DFT results

Crystal, Symmetry, Method, Remark, Result
Pu4C2Br5, "C2/m, No. 12", r2SCAN+rVV10, -, cell volume V 545.2 Å³; number of formula units Z 2; volume per atom 24.78 Å³
YAgSeS, "P3m1, No. 156", CHGNet 0.3.0 (machine-learned potential), -, cell volume V (12 atoms) 303.0 Å³
PtLi2H2, "I4/mmm, No. 139", PET-OMat-S (machine-learned potential), -, unit-cell volume (Z = 2) 100.4 Å³
CuNi3Te4, "C2/m, No. 12", r2SCAN+rVV10, -, unit-cell volume 296.8 Å³; number of formula units Z 2; volume per atom 18.55 Å³
MnPt, Pmma, r2SCAN+rVV10, -, unit cell volume 59.31 Å³; number of formula units Z 2
W4Mn2B, "Fd-3m, No. 227", DFT (PBE), -, cell volume (Z = 16) 1509 Å³
rock-salt CoO, "Fm-3m, No. 225", PBE+U, -, volume of the unit cell 79.92 Å³; number of atoms in the cell 8
Mg3Hf5ZrIn3, "P-1, No. 2", DFT (r2SCAN), -, unit cell volume (Z = 1) 255.9 Å³
ordered Zr0.5Ti0.5, "P-6m2, No. 187", DFT (r2SCAN), -, unit cell volume 123.2 Å³; number of atoms in the cell 6
Li2PdIn, F-43m, optB88-vdW, -, volume of the conventional unit cell 260.2 Å³; number of atoms in the cell 16
CoTiS2, "Pnma, No. 62", DFT (r2SCAN), -, unit cell volume 245.1 Å³; number of atoms in the cell 16
SbTeI, "C2/m, No. 12", r2SCAN+rVV10, -, cell volume V (12 atoms) 428.3 Å³
zinc-blende GaN, -, AM05, -, unit cell volume 90.79 Å³; number of formula units Z 4
ScGeNbO6, "P-1, No. 2", DFT (r2SCAN), -, unit cell volume (72 atoms) 784.1 Å³
IrIn3Sn, C2/m, DFT (r2SCAN), -, unit cell volume 482.2 Å³; number of atoms in the cell 20
tetragonal CsAuI3 perovskite, "I4/mmm, No. 139", r2SCANh, -, volume of the unit cell (Z = 4) 860.4 Å³
Cs2Nb3O5Cl7, "C2/c, No. 15", r2SCAN+rVV10, -, cell volume (Z = 4) 1593 Å³; volume per atom 23.42 Å³
ordered Mg0.4Cd0.6Se, "Cmc2_1, No. 36", r2SCAN+rVV10, -, cell volume (40 atoms) 1097 Å³
Pb4CuSe2Te3, "I4mm, No. 107", PET-OMat-S (machine-learned potential), -, cell volume V (20 atoms) 608.6 Å³
YHfPdCu, F-43m, optB88-vdW, -, unit-cell volume (16 atoms) 308.6 Å³; volume per atom 19.29 Å³
BiScO4, "P4/m, No. 83", DFT (r2SCAN), -, conventional cell volume 388.8 Å³; number of formula units Z 4
CrTiMoN3, "P3m1, No. 156", DFT (PBEsol), doubtful, unit cell volume 108.9 Å³; number of atoms in the cell 12
RuPdTi2Ge4, Pm, SevenNet-0 (machine-learned potential), -, unit-cell volume 129.7 Å³; number of formula units Z 1; volume per atom 16.22 Å³
CsCl-type CsI, Pm-3m, DFT (PBE), -, unit cell volume (Z = 1) 101.8 Å³